Calculated properties

rhombohedral Hf2Mn3Fe (space group R-3m, rhombohedral) | PBEsol+DMFT | electronic specific heat coefficient Cel/T: 48.456 mJ/(mol K²)